Simulation summary

At the r2SCAN meta-GGA level, Ni8Si2As (Immm) shows a nearest neighbours (Ni–Si) of 2.31 Å and a nearest neighbours (Ni–As) of 2.42 Å.
According to r2SCAN meta-GGA, MgTaSn (P4/nmm, tetragonal) has a nearest neighbours (Mg–Sn) of 2.91 Å and a nearest neighbours (Ta–Ta) of 2.93 Å.
At the r2SCAN meta-GGA level, AgTi2(PO4)3 (silver titanium phosphate) (R-3c, rhombohedral) shows a nearest neighbours (P–O) of 1.53 Å, a nearest neighbours (Ti–O) of 1.91 Å and a nearest neighbours (Ag–O) of 2.52 Å.
According to r2SCAN meta-GGA, YIr (Pnma, orthorhombic) has a nearest neighbours (Ir–Ir) of 2.58 Å and a nearest neighbours (Y–Ir) of 2.92 Å.
At the r2SCAN meta-GGA level, Ti4Nb3 (P21/m, monoclinic) shows a nearest neighbours (Nb–Nb) of 2.75 Å, a nearest neighbours (Ti–Ti) of 2.78 Å and a nearest neighbours (Ti–Nb) of 2.79 Å.
At the r2SCAN+rVV10 level, Na2PbHf2Te6 (C2/m, monoclinic) shows a nearest neighbours (Hf–Te) of 2.90 Å, a nearest neighbours (Na–Te) of 3.16 Å and a nearest neighbours (Pb–Te) of 3.18 Å.
According to r2SCAN+U, K2WF6 (P42/mnm, tetragonal) has a nearest neighbours (W–F) of 1.96 Å and a nearest neighbours (K–F) of 2.59 Å.
According to r2SCAN meta-GGA, HfAuZn2 (F-43m, cubic) has a nearest neighbours (Au–Zn) of 2.79 Å, a nearest neighbours (Hf–Au) of 2.79 Å and a nearest neighbours (Hf–Zn) of 2.79 Å.
At the r2SCAN+U level, Li3MnTaO6 (C2, monoclinic) shows a nearest neighbours (Mn–O) of 1.89 Å, a nearest neighbours (Li–O) of 1.94 Å and a nearest neighbours (Ta–O) of 1.98 Å.
According to r2SCAN+U, Mn3Al4Cr2O12 (C2/m) has a nearest neighbours (Al–O) of 1.91 Å, a nearest neighbours (Cr–O) of 2.00 Å and a nearest neighbours (Mn–O) of 2.02 Å.
According to r2SCAN meta-GGA, UPu2S6 (Immm, orthorhombic) has a nearest neighbours (U–S) of 2.78 Å and a nearest neighbours (Pu–S) of 2.80 Å.
According to r2SCAN+U+rVV10, Tl3InCr2Cl9 (P-3m1, trigonal) has a nearest neighbours (Cr–Cl) of 2.46 Å, a nearest neighbours (In–Cl) of 2.61 Å and a nearest neighbours (Tl–Cl) of 3.45 Å.
At the r2SCAN+rVV10 level, La4AsP2Se (P2/m, monoclinic) shows a nearest neighbours (La–P) of 2.99 Å, a nearest neighbours (La–As) of 3.07 Å and a nearest neighbours (La–Se) of 3.09 Å.
According to r2SCAN meta-GGA, Zn2TiO4 (zinc orthotitanate) (Imma, orthorhombic) has a nearest neighbours (Ti–O) of 1.94 Å and a nearest neighbours (Zn–O) of 1.96 Å.
According to r2SCAN meta-GGA, La3Ni6P5 (Pmmn, orthorhombic) has a nearest neighbours (Ni–P) of 2.24 Å, a nearest neighbours (Ni–Ni) of 2.44 Å, a nearest neighbours (La–P) of 2.95 Å and a nearest neighbours (La–Ni) of 2.99 Å.
At the r2SCAN meta-GGA level, Ba2Pd3Sn (R-3m, rhombohedral) shows a nearest neighbours (Pd–Sn) of 2.82 Å and a nearest neighbours (Ba–Pd) of 3.23 Å.
According to r2SCAN meta-GGA, Ti2Pd2SnGe (Pm) has a nearest neighbours (Ti–Pd) of 2.52 Å, a nearest neighbours (Pd–Ge) of 2.56 Å and a nearest neighbours (Pd–Sn) of 2.63 Å.
At the r2SCAN+U level, LaNiTeO6 (C2, monoclinic) shows a nearest neighbours (Ni–O) of 1.88 Å, a nearest neighbours (Te–O) of 1.90 Å and a nearest neighbours (La–O) of 2.43 Å.
According to r2SCAN meta-GGA, EuNiIn4 (Cmcm) has a nearest neighbours (Ni–In) of 2.53 Å, a nearest neighbours (In–In) of 2.91 Å and a nearest neighbours (Eu–In) of 3.30 Å.
At the r2SCAN meta-GGA level, Li2B6O9F2 (Cc, monoclinic) shows a nearest neighbours (B–O) of 1.33 Å, a nearest neighbours (B–F) of 1.42 Å and a nearest neighbours (Li–F) of 1.86 Å.
According to r2SCAN meta-GGA, Y2Cu5Zn5 (Pmmm, orthorhombic) has a nearest neighbours (Cu–Zn) of 2.51 Å, a nearest neighbours (Cu–Cu) of 2.52 Å and a nearest neighbours (Y–Cu) of 2.93 Å.
At the r2SCAN meta-GGA level, Ag7In (Fm-3m, cubic) shows a nearest neighbours (Ag–Ag) of 2.93 Å and a nearest neighbours (Ag–In) of 2.93 Å.
At the r2SCAN meta-GGA level, Y5Ir4Si14 (P21/c) shows a nearest neighbours (Ir–Si) of 2.32 Å, a nearest neighbours (Si–Si) of 2.39 Å and a nearest neighbours (Y–Si) of 2.95 Å.
At the r2SCAN+rVV10 level, TiO(IO3)2 (Cmc21, orthorhombic) shows a nearest neighbours (Ti–O) of 1.77 Å and a nearest neighbours (I–O) of 1.79 Å.
According to r2SCAN meta-GGA, CaTiTeO6 (P312, trigonal) has a nearest neighbours (Te–O) of 1.93 Å, a nearest neighbours (Ti–O) of 1.97 Å and a nearest neighbours (Ca–O) of 2.40 Å.
According to r2SCAN+rVV10, Fr4ZnSb2 (R-3m, rhombohedral) has a nearest neighbours (Zn–Sb) of 2.47 Å, a nearest neighbours (Fr–Sb) of 3.87 Å and a nearest neighbours (Fr–Zn) of 3.92 Å.
At the r2SCAN meta-GGA level, PdAuBi (I4mm, tetragonal) shows a nearest neighbours (Au–Bi) of 2.84 Å and a nearest neighbours (Pd–Au) of 2.96 Å.
At the r2SCAN+rVV10 level, C26H26F6N8O6Si (P-1, triclinic) shows a nearest neighbours (Si–F) of 1.68 Å.
At the r2SCAN+rVV10 level, C12H18Br6 (P-1, triclinic) shows a nearest neighbours (C–H) of 1.09 Å and a nearest neighbours (C–Br) of 1.97 Å.
According to r2SCAN+U, ZnCr2PaO8 (F222, orthorhombic) has a nearest neighbours (Cr–O) of 1.71 Å, a nearest neighbours (Pa–O) of 2.14 Å and a nearest neighbours (Zn–O) of 2.18 Å.
At the r2SCAN meta-GGA level, ScHfRhGa (P4mm) shows a nearest neighbours (Hf–Rh) of 2.76 Å, a nearest neighbours (Sc–Rh) of 2.87 Å and a nearest neighbours (Hf–Ga) of 2.88 Å.
According to r2SCAN+rVV10, Nb2WSeS5 (Cm, monoclinic) has a nearest neighbours (W–S) of 2.41 Å, a nearest neighbours (Nb–S) of 2.46 Å and a nearest neighbours (W–Se) of 2.55 Å.